Calculated properties

orthorhombic KFeCl₃ [No. 62]
functional: r2SCAN+U
total magnetic moment per atom: 0.0 μB per atom

orthorhombic V₆O₁₃ (hexavanadium tridecaoxide) [No. 69]
functional: r2SCAN meta-GGA
total magnetic moment per atom: 0.0 μB per atom

τ-Sc₂Ni₂₁B₆
functional: r2SCAN meta-GGA
total magnetic moment per atom: 0.0 μB per atom

rhombohedral Sr₆CaZr(BO₃)₆ [No. 148]
functional: r2SCAN+rVV10
total magnetic moment per atom: 0.0 μB per atom

orthorhombic Cu₃Cr₄Se₈ [No. 44]
functional: r2SCAN meta-GGA
total magnetic moment per atom: 0.7 μB per atom

monoclinic Mn₂Fe₄O₉ [No. 15]
functional: r2SCAN+U
total magnetic moment per atom: 0.0 μB per atom

MoMnCu6 [P-6m2]
functional: N12
remark: not the ground state
total magnetic moment per atom: 0.5 μB per atom

Co3PdAl4 [P4/mmm]
functional: r2SCAN meta-GGA
total magnetic moment per atom: 0.0 μB per atom

hexagonal BaMnO₃ (barium manganite) [No. 186]
functional: MS2
remark: in its own antiferromagnetic order
total magnetic moment per atom: 0.0 μB per atom

orthorhombic FeSeO₄ (iron(II) selenate) [No. 62]
functional: r2SCAN+U
total magnetic moment per atom: 0.0 μB per atom

SiTeSe [I212121]
functional: r2SCAN+rVV10
total magnetic moment per atom: 0.0 μB per atom

tetragonal Li₂LaNpO₂Se₂ [No. 99]
functional: r2SCAN meta-GGA
total magnetic moment per atom: 0.0 μB per atom

orthorhombic CaVO₃ [No. 62]
functional: r2SCAN meta-GGA
total magnetic moment per atom: 0.2 μB per atom

Na2MoBr6 [R-3]
functional: rVV10
total magnetic moment per atom: 0.2 μB per atom

NiPd4Zn [P4/mmm]
functional: r2SCAN meta-GGA
total magnetic moment per atom: 0.0 μB per atom

YGa [Cmcm]
functional: r2SCAN meta-GGA
total magnetic moment per atom: 0.1 μB per atom

monoclinic Nb₂O₃F₃ [No. 3]
functional: HSE06 hybrid DFT
remark: the magnetic order is undecided
total magnetic moment per atom: 0.0 μB per atom

kieserite-type FeSO₄·H₂O
functional: r2SCAN+U
total magnetic moment per atom: 0.0 μB per atom

hexagonal SrYbSi₄N₇ [No. 186]
functional: r2SCAN meta-GGA
total magnetic moment per atom: 0.1 μB per atom

MnC18N5H16O4 [P-1], +3% uniaxial strain along [001]
functional: rVV10
total magnetic moment per atom: 0.1 μB per atom

orthorhombic TaMoTe₄ [No. 31]
functional: r2SCAN meta-GGA
total magnetic moment per atom: 0.0 μB per atom

BaSr2Be6Al3As9 [P63]
functional: r2SCAN meta-GGA
total magnetic moment per atom: 0.0 μB per atom

V3WCr2 [P4/mmm]
functional: r2SCAN meta-GGA
total magnetic moment per atom: 0.0 μB per atom

orthorhombic Y₆Fe₂In [No. 71]
functional: r2SCAN meta-GGA
total magnetic moment per atom: 0.2 μB per atom